Q: What does DFT-r2SCAN give for the Ta-W-Os compound Ta3W2Os in P-3m1, #164?
A: The net spin moment is 0.00 μ_B/atom.

Q: What does r²SCAN+rVV10 give for a (1 0 -1) slab of HfSe3 (hafnium selenide) in P21/m, #11 (terminated by half a layer of Se, with Hf, half a layer of Se and Se beneath)?
A: The computed forbidden gap width at the crystal surface is 0.52 eV.

Q: What does DFT-r2SCAN give for the Fe-Co compound Fe5Co3 in Im-3m, #229?
A: The net spin moment is 2.38 μ_B/atom.

Task: estimate the DFT-r2SCAN result for beta-ZnB4O7.
Answer: frequency of the highest polar LO mode 1355 1/cm

Q: What does r²SCAN+U and HSE06 give for K1 O5 P1 V1 in P212121, #19?
A: The frequency of the highest polar LO mode is 1172 1/cm.

Task: estimate the DFT-r2SCAN result for BaSr2TeSeS in P1 (2 + 2 superlattice).
Answer: hole effective mass mh* harmonically averaged over directions 0.537 m0

Task: estimate the DFT-r2SCAN result for BaWN3 (barium tungsten nitride) in C2/m, #12 (remark: has imaginary modes; without LO-TO splitting).
Answer: highest Γ-point phonon frequency 1300 1/cm

Q: What does r²SCAN+rVV10 and r²SCAN give for Mo1 S6 Se2 W3 in P3m1, #156?
A: The average longitudinal optical (LO) phonon energy is 36 meV.

Task: estimate the r²SCAN+rVV10 result for GdInI6 in C2.
Answer: net spin moment 0.88 μ_B/atom

Task: estimate the DFT-r2SCAN result for Sn4N (tin nitride) in Cmmm, #65.
Answer: wavenumber of the lowest-lying optical phonon at the Brillouin zone centre (negative if imaginary) -225.5 1/cm

Task: estimate the DFT-r2SCAN result for PbSn2ZnTe4 (lead tin zinc telluride) in P4mm, #99.
Answer: average volume per atom 31.3 Å³ per atom

Task: estimate the DFT-r2SCAN result for N2 O11 Sr2 Ti6 in Cm, #8.
Answer: G-modulus 63.6 GPa, Young modulus 166 GPa, Poisson's ratio (μ) 0.31, density 4.22 g cm⁻³, bulk modulus (K) 139 GPa and elastic anisotropy index Aᵁ 0.51